Sc4PtNi2Sn (R-3m)
functional: vdW-DF-cx
cell volume V (hexagonal axes): 421.0 Å³
number of formula units Z: 3

D019 Ir3W
functional: r2SCAN
cell volume V: 116.2 Å³
number of atoms in the cell: 8

rhombohedral CaN2Th (R-3m)
functional: r2SCAN
cell volume V (hexagonal axes, Z = 3): 202.0 Å³
volume per atom: 16.83 Å³

trigonal Bi2K2SnZn (P3m1)
functional: optB86b-vdW
cell volume V: 228.1 Å³
number of formula units Z: 1
volume per atom: 38.01 Å³

tetragonal In2PSb (P-4m2)
functional: PET-OMAD-S (machine-learned potential)
cell volume V: 118.9 Å³
number of atoms in the cell: 4

Ge5Si2C (P3m1)
functional: r2SCAN
cell volume V (8 atoms): 154.6 Å³

NaCl-type lithium bromide
functional: PBE
cell volume V: 167.3 Å³
number of formula units Z: 4

orthorhombic Cd2S3Sr (Cmmm)
functional: optB88-vdW
cell volume V (12 atoms): 311.3 Å³
volume per atom: 25.94 Å³

VRh3 (Pm-3m)
functional: PBEsol
cell volume V: 52.95 Å³
number of formula units Z: 1

MgIn2GeN4 (I-42m)
functional: optB86b-vdW
cell volume V: 220.2 Å³
number of atoms in the cell: 16

rutile niobium dioxide (P42/mnm)
functional: MACE-MPA-0 (machine-learned potential)
cell volume V: 73.36 Å³
number of formula units Z: 2

HgZnSe2 (R3m)
functional: M06-SX
cell volume V (hexagonal axes): 310.7 Å³
number of atoms in the cell: 12

B1 cerium monosulfide
functional: SCAN
cell volume V: 193.0 Å³
number of formula units Z: 4
volume per atom: 24.12 Å³

hexagonal Mo3N4Ru (P-6m2)
functional: PBEsol
cell volume V (8 atoms): 79.00 Å³

indium antimonide
functional: HSE06
cell volume V (8 atoms): 280.5 Å³

rhombohedral CoNiRu2Si8 (R3m)
functional: r2SCAN
cell volume V (hexagonal axes, Z = 3): 494.9 Å³

tetragonal ditungsten boride (I4/mcm)
functional: r2SCAN
cell volume V: 147.1 Å³
number of atoms in the cell: 12

Li2CaGeSe4 (I-42m)
functional: PBEsol
cell volume V (16 atoms): 359.9 Å³

monoclinic sodium azide
functional: r2SCAN
cell volume V: 111.9 Å³
number of formula units Z: 2

ZnCo2S4 (Fd-3m)
functional: PBE
cell volume V (56 atoms): 893.2 Å³

orthorhombic Cu2MgS4Si (Pmn21)
functional: r2SCAN
cell volume V: 298.1 Å³
number of atoms in the cell: 16

rhombohedral Fe6LaNi2Sb24Tl (R-3)
functional: r2SCAN
cell volume V (hexagonal axes, 102 atoms): 2298 Å³

orthorhombic N4NbTi2V (Pmmm)
functional: PET-OMAD-S (machine-learned potential)
cell volume V (8 atoms): 75.25 Å³
volume per atom: 9.406 Å³

monoclinic Ca2Ga2GeO7 (P21)
functional: r2SCAN
cell volume V: 322.8 Å³
number of atoms in the cell: 24